Computed values

r2SCAN+rVV10 gives the (11-1) surface of BaAgAsS3 (C2/m) (ending in half a plane of S over As, from the bulk band edges) a surface ionization energy of 6.23 eV.

r2SCAN with HSE06 band edges predicts that Al on the Si site in β-O$_7$Si$_2$Y$_2$ (C2/m) has an emission width at 300 K (electron capture at charge 0) of 0.70 eV.

r2SCAN predicts that trigonal CuLuS$_2$ (P3m1) has a shear modulus of 39.7 GPa, a Young's modulus of 103 GPa, a Poisson ratio of 0.30, a density of 6.49 g/cm³, a hydrostatic bulk modulus of 84.0 GPa and a universal anisotropy index of 0.67.

r2SCAN+rVV10 predicts that ZrRuI6 (P31m) has an energy above hull of 0.0 meV/atom, a cohesive energy of 3.39 eV/atom, a density of 5.50 g/cm³ and a formation energy with spin-orbit coupling of -0.700 eV/atom.

HSE06 gives rhombohedral HfNNbSi (R3m) a volume of 14.4 Å³/atom.

r2SCAN predicts that monoclinic Ag$_5$Au$_2$Ga$_2$ (C2/m) has a field gradient Vzz (Ga) of 2.00 ×10²¹ V/m², a field gradient's asymmetry (Ga) of 0.87, a quadrupole coupling size (Ga) of 8.25 MHz and a highest NQR line (Ga) of 4.62 MHz.

r2SCAN+U+rVV10 predicts that trigonal Br$_6$CsNiTl (P312) has a net moment of 0.22 μB/atom.

r2SCAN predicts that orthorhombic GeSi$_2$Y$_2$ (Immm) has a plasma frequency of 3.86 eV, a rms Fermi velocity of 7.00 ×10⁵ m/s, a resistivity times mean free path of 24.5 ×10⁻¹⁶ Ω m², a lowest plasma frequency of 3.17 eV, a highest plasma frequency of 4.81 eV and a resistivity times mean free path along best axis of 18.3 ×10⁻¹⁶ Ω m².

r2SCAN predicts that a random alloy of Ti0.25Zr0.75Si2 (Cmcm) has an energy of formation of -0.61 eV/atom.

PBEsol gives tetragonal CaGaZr (P4/nmm) a bulk modulus of 51 GPa.

r2SCAN gives orthorhombic O$_{11}$Zr$_6$ (Pmm2) a hole mass (along a) of 0.75 m_e and a hole mass (along b) of 2.6 m_e.

r2SCAN+rVV10 gives orthorhombic BaBr$_6$Th (Pmma) (at T = 300 K) a median free path (heat carriers) of 21 nm, a median speed (heat carriers) of 1.5 km/s and a median lifetime (heat carriers) of 11 ps.

r2SCAN predicts that orthorhombic MgNiSn$_3$ (Cmmm) has a mean Bader basin volume (Mg) of 9.2 Å³, a mean Bader basin volume (Ni) of 18.4 Å³ and a mean Bader basin volume (Sn) of 29.4 Å³.

r2SCAN+rVV10 gives tetragonal Ag$_2$EuKTe$_4$ (P4mm) a plasma frequency of 3.87 eV, a rms Fermi velocity of 5.12 ×10⁵ m/s, a resistivity times mean free path of 31.1 ×10⁻¹⁶ Ω m², a lowest plasma frequency of 0.17 eV, a highest plasma frequency of 4.73 eV and a resistivity times mean free path along best axis of 20.9 ×10⁻¹⁶ Ω m².

r2SCAN gives orthorhombic PdPt$_3$V$_{12}$ (Pmmm) a states at the Fermi level of 1.05 per eV per atom.

r2SCAN+rVV10 gives rhombohedral At$_2$Ce$_2$Sn (R$\bar{3}$m) an electrons per atom (filled shells, Ce 5d) of 1.8, a band centre from the valence band top (filled shells, Ce 5d) of -1.93 eV, an electrons per atom (filled shells, Ce 4f) of 1.2, a band centre from the valence band top (filled shells, Ce 4f) of -0.07 eV, an electrons per atom (filled shells, Sn 5s) of 1.4 and a band centre from the valence band top (filled shells, Sn 5s) of -6.28 eV.